HSE06 gives a (100)-oriented orthorhombic rubidium tetrathiotungstate surface (Pnma) (S-terminated, with Rb beneath, from the bulk band edges) a surface ionization energy of 5.63 eV.
HSE06 gives a (110)-oriented monoclinic Ba₃Se₄I₂ surface (C2/c) (I-terminated, with Se beneath, from the bulk band edges) a surface ionization energy of 5.81 eV.
HSE06 predicts that a (112̄0)-oriented hexagonal caesium dithionate surface (P6₃mc) (O-terminated, with CsSO beneath, from the bulk band edges) has a surface ionization energy of 7.73 eV.
vdW-DF predicts that a (100)-cut slab of TaMg₂N₃ (~10 Å thick ({11-20} of the parent hexagonal lattice), outermost Mg replaced by Ca) has an ionization potential of 2.62 eV.
HSE06 gives the (10-11) surface of hexagonal antiperovskite Ba3SbN (P63/mmc) (ending in half a plane of N over 2 Ba, from the bulk band edges) a surface ionization energy of 2.53 eV.
r2SCAN predicts that a (101̄1)-oriented trigonal Sr₂BaO₃ surface (P3̄m1) (terminated by a half-occupied layer of Ba, with O beneath, from the bulk band edges) has a surface ionization energy of 3.33 eV.
r2SCAN predicts that the (100) surface of LiZnPO4 (Pna21) (ending in LiZnO2 over O, from the bulk band edges) has a surface ionization energy of 7.16 eV.
HSE06 predicts that a (011̄5)-oriented rhombohedral V₂Ba₃Se₈ surface (R3̄m) (terminated by 3 Se, with Se beneath, from the bulk band edges) has a surface ionization energy of 5.55 eV.
LDA gives a (110)-oriented orthorhombic lanthanum orthoniobate surface (Cmc2₁) (film 7.6 angstroms in thickness) a surface ionization energy of 6.07 eV.
r2SCAN+rVV10 gives a (010)-oriented triclinic C₁₀H₁₈Cu₂N₄O₁₀ surface (P1̄) (terminated by a half-occupied layer of H, with O, 2 H, a half-occupied layer of H and NO beneath, from the bulk band edges) a surface ionization energy of 4.87 eV.
r2SCAN+U gives a (114̄)-oriented monoclinic Cr₅La₅O₁₄ surface (C2/c) a surface ionization energy of 3.90 eV.
r2SCAN predicts that a (011)-oriented orthorhombic BeGeO₃ surface (Cmcm) has a surface ionization energy of 7.10 eV.
r2SCAN predicts that a (100)-oriented cubic Sn₆SiO₈ surface (F4̄3m) (terminated by 2 O, with Sn beneath, from the bulk band edges) has a surface ionization energy of 5.34 eV.
r2SCAN predicts that a (101̄0)-oriented trigonal IrBaSbO₆ surface (P312) (BaO₂-terminated, with Ir beneath, from the bulk band edges) has a surface ionization energy of 3.72 eV.
r2SCAN predicts that a (210)-oriented orthorhombic Al₂CuPN₄ surface (Pnma) has a surface ionization energy of 4.42 eV.
PBEsol predicts that a (100)-oriented orthorhombic Cd₄PbTe₅ surface (Imm2) (film 4.6 angstroms in thickness) has a surface ionization energy of 5.49 eV.
HSE06 predicts that the (010) surface of La5Si2BO13 (Pm) (ending in half a plane of La over 2 O, from the bulk band edges) has a surface ionization energy of 5.14 eV.
r2SCAN predicts that a (101̄)-oriented monoclinic Bi₂Ba₂O₅ surface (P2₁/c) (BaO-terminated, with Bi beneath, from the bulk band edges) has a surface ionization energy of 4.09 eV.
r2SCAN gives a (0001)-oriented rhombohedral Ga₂SrSb₂O₇ surface (R32) a surface ionization energy of 5.98 eV.
r2SCAN predicts that a (100)-oriented monoclinic Ge₂S₃ surface (P2₁/c) has a surface ionization energy of 6.14 eV.
r2SCAN gives a (101̄1)-oriented rhombohedral BaGe₇P₁₂ surface (R3̄) (Ba-terminated, with Ge beneath, from the bulk band edges) a surface ionization energy of 3.52 eV.
r2SCAN predicts that cobalt replacing iron in a sheet of FeYF₆ (doped with 25% cobalt) has an ionization potential of 8.40 eV.
r2SCAN predicts that a (113̄)-oriented monoclinic IrZnLa₂O₆ surface (P2₁/c) (O-terminated, with 3 O beneath, from the bulk band edges) has a surface ionization energy of 4.75 eV.
r2SCAN gives the (010) surface of Zn3V2O8 (Cmce) (ending in half a plane of ZnO2 over VO2, from the bulk band edges) a surface ionization energy of 7.74 eV.
HSE06 gives a (011̄)-oriented triclinic C₁₀H₁₂CdN₄O₄ surface (P1̄) (H-terminated, with H (out of CONH), C, H, CO (out of C₃O), O (out of CONH), H, Cd and N beneath, from the bulk band edges) a surface ionization energy of 6.31 eV.
r2SCAN gives a (010)-oriented orthorhombic Nb₂Ba₂O₇ surface (Cmcm) a surface ionization energy of 7.16 eV.
HISS gives a sheet of NiO2 (two layers, parallel, O over Ni) an ionization potential of 10.48 eV.
r2SCAN predicts that a (110)-oriented tetragonal zinc metaarsenite surface (P4₂/mbc) has a surface ionization energy of 6.34 eV.
optB88-vdW gives the (11-20) surface of CsYCdBr6 (P312) (3.6 Å film) a surface ionization energy of 6.58 eV.
HSE06 gives a (100)-oriented cubic perovskite caesium cadmium fluoride surface (Pm3̄m) (CsF-terminated, with CdF₂ beneath, from the bulk band edges) a surface ionization energy of 6.90 eV.
HSE06 gives a (010)-oriented monoclinic C₅H₆O₆U surface (P2₁/c) (H-terminated, with H, H, HC (out of H₃C), O, O (out of CO), a half-occupied layer of C, a half-occupied layer of C, a half-occupied layer of C, C (out of CO), 2 H (out of H₃C), 2 O and O beneath, from the bulk band edges) a surface ionization energy of 8.04 eV.
HSE06 gives a (101)-oriented tetragonal cadmium oxyorthosilicate surface (P4/nmm) (terminated by a half-occupied layer of Cd, with 2 O beneath, from the bulk band edges) a surface ionization energy of 6.93 eV.